Cu2HgSnTe4 (No. 121), +2.25% equibiaxial strain in (001) / PET-MAD-S 1.6 (machine-learned potential) / min. optical phonon freq. at Γ (imag. as negative) 39.79 cm^-1
Al2O3 (No. 12), holes / HSE06+SOC / Seebeck coefficient at 600 K and a carrier concentration of 1e+18 cm⁻³ 725 μV/K / Seebeck coefficient at 600 K and a carrier concentration of 1e+19 cm⁻³ 526 μV/K / Seebeck coefficient at 600 K and a carrier concentration of 1e+20 cm⁻³ 329 μV/K / Seebeck coefficient at 600 K and a carrier concentration of 1e+21 cm⁻³ 140 μV/K
As4Ni3RuY2 (No. 115) / DFT (r2SCAN) / modulus of elasticity in shear 52.0 GPa / Young's modulus E 139 GPa / negative ratio of transverse to axial strain 0.34 / calculated density 7.71 g/cm^3 / bulk modulus −V(∂P/∂V) 141 GPa / elastic anisotropy index Aᵁ 0.20
SSeSi (No. 59) / r²SCAN+rVV10 / modulus of elasticity in shear 19 GPa / Young's modulus E 49 GPa